Within r2SCAN+rVV10 with HSE06 band edges, the MoSeTe/MoTeS vdW heterojunction (remark: unreliable, as it has next to no gap) is found to have an E_c(MoSeTe) - E_c(MoTeS) of 1.194 eV. Within r2SCAN+rVV10 with HSE06 band edges, the molybdenum disulfide/zirconium diselenide vdW heterojunction is found to have an E_c(MoS₂) - E_c(ZrSe₂) of 0.733 eV. Within r2SCAN+rVV10 with HSE06 band edges, the lanthanum oxyiodide/WTeSe vdW heterojunction is found to have an E_c(LaOI) - E_c(WTeSe) of 1.39 eV. the copper tungsten sulfide/gallium(II) sulfide vdW heterojunction was studied in r2SCAN+rVV10 with HSE06 band edges, where its E_c(Cu₂WS₄) - E_c(GaS) equals -0.315 eV. the bismuth oxybromide/GeBi₂Te₄ vdW heterojunction was studied in r2SCAN+rVV10 with HSE06 band edges, where its E_c(BiOBr) - E_c(GeBi₂Te₄) equals -0.155 eV. the molybdenum disulfide/MgPSe₃ vdW heterojunction was studied in r2SCAN+rVV10 with HSE06 band edges, where its E_c(MoS₂) - E_c(MgPSe₃) equals -0.599 eV. MoTeS on PtTe2 was studied in r2SCAN+rVV10 with HSE06 band edges (remark: unreliable, as it has next to no gap), where its E_c(MoTeS) - E_c(PtTe₂) equals -0.566 eV. the MoSSe/germanium monosulfide vdW heterojunction was studied in r2SCAN+rVV10 with HSE06 band edges, where its E_c(MoSSe) - E_c(GeS) equals -0.518 eV. the SiH/In2Se3-oct vdW heterojunction was studied in r2SCAN+rVV10 with HSE06 band edges (remark: unreliable, as it has next to no gap), where its E_c(SiH) - E_c(In₂Se₃-oct) equals 2.57 eV. Within r2SCAN+rVV10 with HSE06 band edges, the magnesium bromide/palladium diselenide vdW heterojunction is found to have an E_c(MgBr₂) - E_c(PdSe₂) of 1.54 eV. Within r2SCAN+rVV10 with HSE06 band edges, the HfSSe/indium monoselenide vdW heterojunction is found to have an E_c(HfSSe) - E_c(InSe) of -0.699 eV. the In2Se3-oct/platinum dioxide vdW heterojunction was studied in r2SCAN+rVV10 with HSE06 band edges, where its E_c(In₂Se₃-oct) - E_c(PtO₂) equals -0.718 eV. the tin monosulfide/antimony telluride vdW heterojunction was studied in r2SCAN+rVV10 with HSE06 band edges, where its E_c(SnS) - E_c(Sb₂Te₃) equals 1.406 eV. Within r2SCAN+rVV10 with HSE06 band edges, the W₀.₅Mo₀.₅S₂/germanium selenide vdW heterojunction is found to have an E_c(W0.5Mo0.5S2) - E_c(GeSe) of -0.771 eV. Within r2SCAN+rVV10 with HSE06 band edges, the lanthanum oxyiodide/hafnium disulfide vdW heterojunction is found to have an E_c(LaOI) - E_c(HfS₂) of 2.39 eV. Within r2SCAN+rVV10 with HSE06 band edges, MoTeSe on PtSeTe is found to have an E_c(MoTeSe) - E_c(PtSeTe) of -0.389 eV. Within r2SCAN+rVV10 with HSE06 band edges, the zirconium diselenide/W₀.₅Mo₀.₅Te₂ vdW heterojunction (remark: unreliable, as it has next to no gap) is found to have an E_c(ZrSe2) - E_c(W0.5Mo0.5Te2) of -1.135 eV. Within r2SCAN+rVV10 with HSE06 band edges, the tin selenide/In2Se3-tet vdW heterojunction is found to have an E_c(SnSe) - E_c(In₂Se₃-tet) of 0.812 eV.